Calculated properties

[r2SCAN+rVV10] thallium(III) selenide (Tl2Se3) (space group C2/c, No. 15): elastic modulus c11 = 35.3 GPa, elastic modulus c12 = 20.9 GPa, elastic modulus c13 = 23.1 GPa, elastic modulus c22 = 64.2 GPa, elastic modulus c23 = 17.0 GPa, elastic modulus c33 = 43.6 GPa
[r²SCAN] Mn-Sn compound Mn2Sn (space group P63/mmc, No. 194): elastic modulus c11 = 127 GPa, elastic modulus c12 = 73.9 GPa, elastic modulus c13 = 18.4 GPa, elastic modulus c33 = 148 GPa, elastic modulus c44 = 21.1 GPa
[r²SCAN] barium zinc silicide BaZn2Si2 (space group I4/mmm, No. 139): elastic modulus c11 = 121 GPa, elastic modulus c12 = 36.8 GPa, elastic modulus c13 = 43.2 GPa, elastic modulus c33 = 122 GPa, elastic modulus c44 = 61.5 GPa, elastic modulus c66 = 52.0 GPa
[r2SCAN+rVV10] HfTeS4 (space group C2/m, No. 12): elastic modulus c11 = 38.7 GPa, elastic modulus c12 = 9.9 GPa, elastic modulus c13 = 31.4 GPa, elastic modulus c22 = 131 GPa, elastic modulus c23 = 27.0 GPa, elastic modulus c33 = 89.3 GPa
[r²SCAN] barium rhodium germanide BaRh2Ge2 (space group I4/mmm, No. 139): elastic modulus c11 = 156 GPa, elastic modulus c12 = 68.8 GPa, elastic modulus c13 = 47.5 GPa, elastic modulus c33 = 67.9 GPa, elastic modulus c44 = 44.3 GPa, elastic modulus c66 = 72.7 GPa
[r²SCAN] Mg-Al compound Mg18Al11 (space group Cm, No. 8): elastic modulus c44 = 38.0 GPa, elastic modulus c55 = 21.5 GPa, elastic modulus c66 = 20.4 GPa, elastic modulus c15 = -1.6 GPa, elastic modulus c25 = -1.1 GPa, elastic modulus c35 = 1.6 GPa
[r²SCAN] SrNi2GeAs (space group I4mm, No. 107): elastic modulus c11 = 178 GPa, elastic modulus c12 = 37.3 GPa, elastic modulus c13 = 48.4 GPa, elastic modulus c33 = 81.3 GPa, elastic modulus c44 = 38.0 GPa, elastic modulus c66 = 29.6 GPa
[r²SCAN] thulium nickel germanide TmNiGe2 (space group Cmcm, No. 63): elastic modulus c44 = 60.3 GPa, elastic modulus c55 = 51.7 GPa, elastic modulus c66 = 36.7 GPa
[r²SCAN] Sc-Ru-Zn-Ga compound ScRu4ZnGa2 (space group P4/mmm, No. 123): elastic modulus c11 = 325 GPa, elastic modulus c12 = 96.9 GPa, elastic modulus c13 = 154 GPa, elastic modulus c33 = 281 GPa, elastic modulus c44 = 104 GPa, elastic modulus c66 = 58.3 GPa
[r²SCAN] titanium niobium carbide Ti2NbC2 (space group C2/c, No. 15): elastic modulus c46 = 22.9 GPa
[r²SCAN] Cu-Au-Zn compound Cu2AuZn2 (space group C2/m, No. 12): elastic modulus c11 = 195 GPa, elastic modulus c12 = 133 GPa, elastic modulus c13 = 103 GPa, elastic modulus c22 = 163 GPa, elastic modulus c23 = 128 GPa, elastic modulus c33 = 169 GPa
[r²SCAN] tellurium dioxide (TeO2) (space group C2, No. 5): elastic modulus c11 = 32.0 GPa, elastic modulus c12 = 23.3 GPa, elastic modulus c13 = 19.5 GPa, elastic modulus c22 = 33.4 GPa, elastic modulus c23 = 11.5 GPa, elastic modulus c33 = 124 GPa
[r²SCAN] lithium calcium arsenide LiCaAs (space group Pnma, No. 62): elastic modulus c44 = 48.7 GPa, elastic modulus c55 = 34.1 GPa, elastic modulus c66 = 44.0 GPa
[r2SCAN+rVV10] (H3O)2SiF6·2H2O (space group P21/c): elastic modulus c44 = 2.1 GPa, elastic modulus c55 = 5.3 GPa, elastic modulus c66 = 8.8 GPa, elastic modulus c15 = -3.9 GPa, elastic modulus c25 = -1.8 GPa, elastic modulus c35 = -2.2 GPa
[r²SCAN] lanthanum bismuth oxide La4Bi2O9 (space group P1, No. 1): elastic modulus c24 = 4.6 GPa, elastic modulus c25 = 8.3 GPa, elastic modulus c26 = 5.7 GPa, elastic modulus c34 = -0.2 GPa, elastic modulus c35 = 10.6 GPa, elastic modulus c36 = 6.2 GPa
[r²SCAN] Sr3CaSn4O12 (space group Pm): elastic modulus c11 = 268 GPa, elastic modulus c12 = 112 GPa, elastic modulus c13 = 112 GPa, elastic modulus c22 = 277 GPa, elastic modulus c23 = 101 GPa, elastic modulus c33 = 269 GPa
[r²SCAN] Mg-Pd-Zn compound MgPdZn6 (space group C2/m, No. 12) (remark: elastically unstable): elastic modulus c11 = 172 GPa, elastic modulus c12 = 62.6 GPa, elastic modulus c13 = 49.6 GPa, elastic modulus c22 = 198 GPa, elastic modulus c23 = 41.6 GPa, elastic modulus c33 = 108 GPa
[r²SCAN] Ca10(PO4)6Se (space group P-3, No. 147): elastic modulus c11 = 136 GPa, elastic modulus c12 = 49.2 GPa, elastic modulus c13 = 66.4 GPa, elastic modulus c33 = 177 GPa, elastic modulus c44 = 47.5 GPa, elastic modulus c14 = -0.8 GPa
[r²SCAN] tantalum iridium germanide TaIr2Ge2 (space group Pnnm, No. 58): elastic modulus c11 = 422 GPa, elastic modulus c12 = 156 GPa, elastic modulus c13 = 123 GPa, elastic modulus c22 = 409 GPa, elastic modulus c23 = 129 GPa, elastic modulus c33 = 380 GPa
[r²SCAN] Pd-Ag-Au compound PdAg2Au9 (space group P4/mmm, No. 123): elastic modulus c11 = 166 GPa, elastic modulus c12 = 134 GPa, elastic modulus c13 = 137 GPa, elastic modulus c33 = 168 GPa, elastic modulus c44 = 38.3 GPa, elastic modulus c66 = 33.6 GPa
[r²SCAN] scandium chromium silicide Sc2CrSi2 (space group C2/m, No. 12): elastic modulus c44 = 81.1 GPa, elastic modulus c55 = 74.1 GPa, elastic modulus c66 = 86.0 GPa, elastic modulus c15 = 3.5 GPa, elastic modulus c25 = -1.0 GPa, elastic modulus c35 = 6.7 GPa
[r²SCAN] silver fluoride Ag4F3 (space group Amm2, No. 38): elastic modulus c44 = 8.4 GPa, elastic modulus c55 = 16.8 GPa, elastic modulus c66 = 27.1 GPa
[r²SCAN] magnesium hafnium nitride MgHf4N5 (space group I4/m, No. 87): elastic modulus c16 = 20.6 GPa
[r²SCAN] ZnPO3F (space group P-1): elastic modulus c11 = 127 GPa, elastic modulus c12 = 32.8 GPa, elastic modulus c13 = 28.1 GPa, elastic modulus c22 = 72.6 GPa, elastic modulus c23 = 15.6 GPa, elastic modulus c33 = 25.0 GPa